| compound | space group | system | theory | remark | result |
|---|---|---|---|---|---|
| Ba3Sr2SnS6 | C2 | - | r²SCAN | - | ⟨d_NN⟩ (Sr site, 6-fold coordination) 3.055 angstrom |
| strontium gold silicide SrAu3Si | I4mm | - | r²SCAN | - | D(E_F) with spin-orbit interaction 0.36 per eV per atom |
| (Al2O3)0.95(La2O3)0.05 glass | - | - | r²SCAN+rVV10 | a learned potential made the glass; this method failed its lab check; its conductivities tend to be low | Allen-Feldman thermal conductivity at 300 K 1.40 W/(m·K); coefficient of thermal diffusivity at 300 K 0.576 mm²/s |
| HfTcFeSb | F-43m | - | r²SCAN shifted to the HSE06 gap | - | long-wavelength refractive index 4.61; electronic part of the relative permittivity (ε_el) 21.3; n(589 nm) 5.81; energy at which direct absorption first reaches 1 per micrometre 1.23 eV; computed blueshift of the absorption onset from the bandgap 0.01 eV; energy at which direct absorption first reaches 10 per micrometre 1.83 eV |
| thallium bismuth disulfide | R-3m | thallium interstitial | HSE06 | - | (0/+) defect level above the top of the valence band 0.83 eV; (0/+) defect level below the bottom of the conduction band 0.00 eV |
| rubidium thallium indium selenide RbTl3In4Se4 | Cm | - | PBEsol | - | highest Gamma-point phonon wavenumber of the calculated cell 176.2 cm-1 |
| RbFeSe2 | C2/c | - | r²SCAN+rVV10 | - | atomic volume 29.0 A^3/atom |
| FeBAs2O6 | C2/c | - | r²SCAN+U+rVV10 | - | average frequency weighted by the Fe partial VDOS 235 cm-1; average frequency weighted by the B partial VDOS 808 cm-1; average frequency weighted by the As partial VDOS 229 cm-1; average frequency weighted by the O partial VDOS 476 cm-1 |
| intermetallic Mg2LaSmCu4 | P-6m2 | (1+1) SL | PBEsol | - | density of states within about 0.4 eV of the Fermi energy 1.496 states/eV per atom; spin polarisation in the vicinity of the Fermi level 59.43 %; largest on-site spin moment 5.508 μB |
| ML SnS2 in contact with Sb (0001) | - | - | r²SCAN+rVV10 with HSE06 band edges | this method failed a lab check: a barrier's change between two contacts, against spectra | electron Schottky barrier 0.212 eV; hole Schottky barrier 2.251 eV |
| CsNO2 | C2 | - | HSE06 | doubtful | average electron effective mass 3.86 m_e |
| hafnium lead silicide Hf24PbSi15 | Imm2 | (110) slab | r²SCAN | - | surface energy σ 2.03 J/m^2 |
| C8H8Cl2O6 | P21/c | - | r²SCAN+rVV10 | - | bulk-to-shear modulus ratio 1.72; P-wave velocity V_P 4.22 km/s; shear wave velocity 2.42 km/s; mean sound velocity v_m 2.69 km/s; Debye temperature 368 K; κ_min 1.1 W/(m·K) |
| SrCu2GeS4 | P3221 | sulfur vacancy, Wyckoff position 6c at (0.04, 0.53, 0.95), growth conditions giving the defect its lowest formation energy | r²SCAN with HSE06 band edges | further charges may be stable | defect formation energy ΔH_D,q (q = +2, E_F = E_V) 1.90 eV; defect formation energy ΔH_D,q (q = +1, E_F = E_V) 1.44 eV; defect formation energy ΔH_D,q (q = 0, E_F = E_V) 1.24 eV |
| Hf2InN | P63/mmc | temperature: 300, mass of: N, mass: 56.0 | Boltzmann equation in r²SCAN, with N's mass set to 56 | without scattering by electrons; metallic, and in good metals electrons carry most of the heat; the lattice part leaves out scattering by electrons, so may be too high | Tr(κ_ph)/3 at T = 300 K from the phonon Boltzmann equation at the r2SCAN level, with one atomic species assigned a different mass 13.77 W/(m·K); largest eigenvalue of κ_lat (r2SCAN, phonon BTE, T = 300 K, one element's mass altered) 16.30 W/(m·K); κ_lat along the lowest-conductivity axis (T = 300 K, BTE, r²SCAN, mass of one atomic species changed) 8.71 W/(m·K); lattice thermal conductivity anisotropy κ_max/κ_min at 300 K with one element's mass changed (BTE, r2SCAN) 1.87; isotopically pure average lattice thermal conductivity at 300 K (r2SCAN, BTE, one element's mass changed) 13.96 W/(m·K); a-axis lattice thermal conductivity κ_lat at 300 K with mass substitution on one element (r2SCAN, phonon BTE) 16.30 W/(m·K) |
| intermetallic YZnSn | P63/mmc | (0001) biaxial strain, ε = +1% | r²SCAN | doubtful | E_strain 1.871 meV atom⁻¹ |